Computed values

## NbSi (space group Cmcm), temperature: 300
self-consistent phonons (a learned potential corrected by r²SCAN, on DFT's structure as the potential relaxed it when warm) results
static frequency of the softest supercell mode at 300 K from SCPH with an r2SCAN-corrected MLIP: 47 cm⁻¹
static frequency of the softest cell-doubling mode at 300 K (SCPH, r2SCAN-corrected potential): 56 cm⁻¹
static ω(Γ) of the lowest optical branch at T = 300 K (SCPH, ML potential corrected to r2SCAN): 187 cm⁻¹
anharmonicity measure σ including zero-point motion at 300 K from SCPH with an r2SCAN-corrected potential: 0.31
SCPH atomic volume at 300 K using an r2SCAN-corrected potential: 15.49 Å³ per atom
vibrational free energy at 300 K from SCPH with an r2SCAN-corrected potential: 16.8 meV atom⁻¹